Task: estimate the SevenNet-l3i5+D3(BJ) (machine-learned potential) result for Al3 As6 Ga4 N1 (R3m).
Answer: heat of formation -0.30 eV atom⁻¹

Task: estimate the r2SCAN with the coupling to phonons result for LiCoB₄ (lithium cobalt boride) (Cmmm) (spin-orbit: if heavy).
Answer: Sommerfeld coefficient γ (r2SCAN, SOC-corrected where applicable) 5.02 mJ/(mol K²)

Q: What does DFT (r2SCAN) give for the (01-12) surface of TiTa(PO4)3 (R-3)?
A: The E_vac − E_VBM is 8.69 eV.

Task: estimate the r2SCAN+U+rVV10 result for CsYMnBr₆ (cesium yttrium manganese bromide) (P312).
Answer: total magnetic moment per atom 0.56 μB/atom

Task: estimate the Boltzmann equation in the hybrid HSE06 result for CaCu₂O₄ (calcium copper oxide) (I4₁/a).
Answer: off-diagonal fraction κOD/κL at 300 K from phonon Boltzmann transport at the HSE06 level 2.40 %, HSE06 anisotropy ratio (max/min) of the lattice thermal conductivity at 300 K 1.5, phonon thermal conductivity κph at 300 K in the direction of poorest heat conduction, calculated with HSE06 12.82 W/m-K, mean fractional phonon linewidth ⟨Γ/ω⟩ at T = 300 K from HSE06 1.0 % and orientationally averaged κph at T = 300 K from the BTE with HSE06 force constants 14.79 W/m-K

Q: What does SOGGA give for MoSi2-type Au2Al (I4/mmm) (+1% biaxial strain in the (001) plane)?
A: The lowest zone-centre optic mode frequency (negative when imaginary) is 98.37 cm-1.

Q: What does r2SCAN+rVV10 shifted to the HSE06 gap give for Al1 In1 Se3 Te1 Zn1 (P1)?
A: The calculated offset of the absorption onset above the band gap is 0.14 eV, the photon energy at which the direct absorption coefficient reaches 10 μm⁻¹ is 2.93 eV, the linear absorption coefficient (direct transitions, 589 nm) is 0.00 per μm and the photovoltaic efficiency limit of a 0.5 μm film from direct optical transitions is 15.8 %.

Q: What does DFT (r2SCAN) give for Be₂SiO₄ (beryllium silicate) (I-42d) (temperature: 300)?
A: The phonon thermal conductivity κph in the direction where it is highest, from the Boltzmann equation with r2SCAN at 300 K is 85.62 W/m-K, the r2SCAN-BTE orientationally averaged lattice thermal conductivity at 300 K in the isotopically pure limit is 86.26 W/m-K, the Γ_4ph/Γ_total of heat-carrying phonons at 300 K (r2SCAN, BTE) is 1.9 %, the κ-weighted median phonon MFP (r2SCAN, BTE, 300 K) is 124.7 nm, the a-axis lattice thermal conductivity at 300 K (r2SCAN, phonon BTE) is 85.62 W/m-K and the lattice thermal conductivity along the b axis at 300 K (BTE, r2SCAN) is 85.62 W/m-K.

Q: What does DFT (r2SCAN) give for inverse spinel magnesium indium oxide (Imma) (at a temperature of 600 K)?
A: The lattice thermal conductivity κL is 8.8 W/m-K, the lattice thermal conductivity κ_pure of isotopically pure material is 8.8 W/m-K, the κL at 100 nm grain size is 5.0 W/m-K, the phonon thermal diffusivity Dph is 2.8 mm²/s, the CV per unit volume is 3.09 MJ/(m³ K) and the Cv-weighted anharmonic phonon linewidth as % of frequency is 3.0.

Q: What does DFT-PBEsol give for the (001) facet of Fe₃Ni₂ intermetallic (Pmna) (d_slab = 11.3 Å)?
A: The work function is 4.69 eV.

Task: estimate the r2SCAN+U+rVV10 result for MgMnCl₆ (magnesium manganese chloride) (C2).
Answer: elastic modulus c44 4.3 GPa, elastic modulus c55 6.0 GPa, elastic modulus c66 17.5 GPa, elastic modulus c15 0.2 GPa, elastic modulus c25 -0.7 GPa and elastic modulus c35 -0.6 GPa

Q: What does PET-MAD-S 1.6 (machine-learned potential) give for rock-salt titanium carbide ([111] axis strained uniaxially by +1%)?
A: The lowest zone-centre optic mode frequency (negative when imaginary) is 461.7 cm-1.

Q: What does DFT (r2SCAN) give for La2Ni4PdGa3 (P-4m2)?
A: The 5d-projected electron count per La site in the occupied bands is 2.2, the lanthanum 5d band centre (filled states only, Fermi level at zero) is -2.61 eV, the 4f-projected electron count per La site in the occupied bands is 0.2, the lanthanum 4f band centre (filled states only, Fermi level at zero) is -1.73 eV, the 3d-projected electron count per Ni site in the occupied bands is 8.9 and the nickel 3d band centre (filled states only, Fermi level at zero) is -1.83 eV.

Q: What does PET-MAD-S 1.6 (machine-learned potential) give for Ti₂CuAl intermetallic (Pmmm) (under 16 GPa)?
A: The volume is 13.4 Å^3/atom.

Q: What does hybrid DFT (HSE06) give for Cu₃TiO₄ (copper titanium oxide) (P2/m)?
A: The max. abs. magnetic moment per Cu atom (within atomic spheres) is 0.74 μB and the max. abs. magnetic moment per O atom (within atomic spheres) is 0.12 μB.

Task: estimate the DFT (r2SCAN) result for HfVInC (hafnium vanadium indium carbide) (P6₃mc).
Answer: L* 78, a* -2, CIE b* 7 and C*ab 7